Calculated properties

vdW-DF-cx gives AgPd(IO3)3 in P-1 a cell volume of 421.7 Å³ and a number of formula units Z of 2.

r²SCAN+U gives orthorhombic gallium ferrite a cell volume (40 atoms) of 418.4 Å³.

DFT-r2SCAN gives TiCu2P2 in P-3m1 a volume of the conventional unit cell of 71.20 Å³ and a number of formula units Z of 1.

HISS gives Ti4Cu5Ag in Cmmm (remark: doubtful) a unit-cell volume of 293.8 Å³ and a number of atoms in the cell of 20.

DFT-r2SCAN gives La2AsSe in P4/mmm a volume of the unit cell of 115.9 Å³, a number of formula units Z of 1 and a volume per atom of 28.98 Å³.

r²SCAN+U+rVV10 gives Cs2TlVBr6 in Fm-3m a unit cell volume (40 atoms) of 1429 Å³.

r²SCAN+U gives RbPuF5 in P-1 a cell volume of 234.5 Å³, a number of atoms in the cell of 14 and a volume per atom of 16.75 Å³.

MACE-MPA-0 (machine-learned potential) gives CuSiSb2 in P4/mmm a unit cell volume (Z = 1) of 82.03 Å³ and a volume per atom of 20.51 Å³.

TM predicts that SrNbSe3 in Pm-3m has a volume of the unit cell (Z = 1) of 129.3 Å³.

r²SCAN+U gives FeOF in P21/c a unit-cell volume of 133.7 Å³, a number of atoms in the cell of 12 and a volume per atom of 11.14 Å³.

PET-OMat-S (machine-learned potential) gives Hf2WCo3AlGe2 in Pm a conventional cell volume of 132.1 Å³ and a number of formula units Z of 1.

DFT-r2SCAN predicts that YZn3N3 in P63/mmc has a unit cell volume (14 atoms) of 172.3 Å³.

DFT-r2SCAN predicts that SrCaCu in C2/m has a unit cell volume (Z = 4) of 401.5 Å³ and a volume per atom of 33.46 Å³.

DFT-r2SCAN gives TiNi15Si24 in P3m1 a volume of the unit cell (40 atoms) of 526.0 Å³ and a volume per atom of 13.15 Å³.

r²SCAN+rVV10 gives orthorhombic barium chloride a cell volume V of 346.9 Å³ and a number of formula units Z of 4.

DFT-r2SCAN gives KAlSiO4 in I-4 a cell volume V (Z = 2) of 212.8 Å³.

r²SCAN+rVV10 gives Mg4CdTe5 in P3m1 a unit cell volume (20 atoms) of 673.0 Å³ and a volume per atom of 33.65 Å³.

DFT (LDA) predicts that MoReS4 in P-6m2 has a unit cell volume (6 atoms) of 99.79 Å³.

SevenNet-0 (machine-learned potential) gives MnZnSn in P4/nmm (remark: not the ground state) a unit cell volume (6 atoms) of 108.9 Å³.

WC predicts that V4FeW3 in Im-3m has a unit cell volume (16 atoms) of 219.0 Å³.

MACE-MPA-0+D3(BJ) (machine-learned potential) predicts that Zr3SnO8 in I-42m has a unit cell volume of 278.8 Å³, a number of formula units Z of 2 and a volume per atom of 11.62 Å³.

HSE06+D3(BJ) gives W3S5Se in P3m1 a cell volume V (Z = 1) of 153.6 Å³ and a volume per atom of 17.07 Å³.

PET-OMat-S (machine-learned potential) predicts that Pb2MgCdSn2Se6 in C2 has a cell volume V of 645.6 Å³ and a number of formula units Z of 2.

DFT-HSE06 gives UCuSb2 in P4/nmm a unit-cell volume of 182.1 Å³, a number of formula units Z of 2 and a volume per atom of 22.76 Å³.

r²SCAN+rVV10 predicts that CaNi3Al2 in P6/mmm has a conventional cell volume of 265.1 Å³, a number of atoms in the cell of 18 and a volume per atom of 14.73 Å³.

r²SCAN+rVV10 predicts that MgCdZn3Se5 in R3m has a unit cell volume (hexagonal axes) of 728.1 Å³ and a number of formula units Z of 3.

SevenNet-l3i5 (machine-learned potential) predicts that MgCdZn4O6 in Cm has a volume of the conventional unit cell of 314.0 Å³ and a number of atoms in the cell of 24.

DFT-r2SCAN gives Mn2FeAs in F-43m a cell volume of 206.2 Å³, a number of formula units Z of 4 and a volume per atom of 12.89 Å³.

r²SCAN+rVV10 gives Ga2AlSbTe6 in C2/m a volume of the unit cell (120 atoms) of 3955 Å³ and a volume per atom of 32.96 Å³.

HSEsol gives VCuAs in P4/nmm a volume of the unit cell (Z = 2) of 82.15 Å³ and a volume per atom of 13.69 Å³.

DFT-HSE06 gives RbLiZnS2 in C2/c a cell volume of 451.3 Å³, a number of atoms in the cell of 20 and a volume per atom of 22.56 Å³.

WC predicts that Ta3NbN4O4 in P1 has a unit cell volume of 127.3 Å³ and a number of formula units Z of 1.